Calculated properties

formula & method & Seebeck coefficient at zero doping and T = 300 K [μV/K] & Seebeck coefficient at zero doping and T = 600 K [μV/K] & Seebeck coefficient at zero doping and T = 900 K [μV/K] \\
\hline
β-stannous sulfide & HSE06 with spin–orbit coupling & 270 & 126 & 69 \\